DFT results

Q: What does r2SCAN give for Tc3Pd (P63/mmc)?
A: The volume of the unit cell is 114.2 Å³, the number of formula units Z is 2 and the volume per atom is 14.27 Å³.

Task: estimate the r2SCAN result for FeGaF6 (P21/c).
Answer: conventional cell volume (Z = 2) 193.1 Å³

Q: What does PBE give for purple plague (AuAl2)?
A: The cell volume V is 222.3 Å³ and the number of formula units Z is 4.

Task: estimate the r2SCAN result for ordered Cs0.25Rb0.25K0.5CaP (I4mm).
Answer: unit cell volume 787.0 Å³, number of atoms in the cell 24 and volume per atom 32.79 Å³

Q: What does r2SCAN give for La2Al3I12Cl3 (P21)?
A: The volume of the conventional unit cell is 2673 Å³ and the number of formula units Z is 2.

Task: estimate the EAM (force field) result for PtPdCo2 (C2/m).
Answer: cell volume (8 atoms) 104.1 Å³

Q: What does PBEsol give for TiRuNiAl (F-43m)?
A: The cell volume is 209.2 Å³ and the number of atoms in the cell is 16.

Q: What does PET-OMat-S (machine-learned potential) give for Fe4NiGa2 (R-3m)?
A: The unit cell volume (hexagonal axes, 21 atoms) is 253.0 Å³ and the volume per atom is 12.05 Å³.

Task: estimate the PBE result for ordered Cd0.5Hg0.5Se0.5Te0.5 (Pmm2).
Answer: unit cell volume (4 atoms) 132.7 Å³ and volume per atom 33.18 Å³

Task: estimate the bond-order (force field) result for Cd6Te5Se (P31m).
Answer: unit cell volume 394.7 Å³ and number of atoms in the cell 12

Task: estimate the r2SCAN result for thallium monoselenide (I4/mmm).
Answer: volume of the unit cell 109.8 Å³ and number of atoms in the cell 4

Q: What does r2SCAN give for YAg5 (F-43m)?
A: The volume of the conventional unit cell is 466.8 Å³ and the number of atoms in the cell is 24.

Task: estimate the r²SCAN+U result for SrAcFe3O7 (P21).
Answer: volume of the unit cell (24 atoms) 364.3 Å³

Task: estimate the MACE-MPA-0 (machine-learned potential) result for RhCoAl2 (P4/mmm).
Answer: cell volume V (4 atoms) 50.39 Å³

Task: estimate the r²SCAN+rVV10 result for AlB3O6 (Iba2).
Answer: unit cell volume (40 atoms) 366.4 Å³

Task: estimate the r2SCAN result for LaAuGa (P-6m2).
Answer: volume of the unit cell 71.37 Å³ and number of formula units Z 1